DFT (r2SCAN) run on AlSe in Pnnm finished: Fröhlich coupling constant for holes = 1.04, Eb of the large hole polaron = 37.2 meV, ⟨ħω_LO⟩ = 35 meV, high-frequency relative permittivity used in polaron modelling = 6.02, static dielectric constant ε0 in the Fröhlich polaron model = 8.7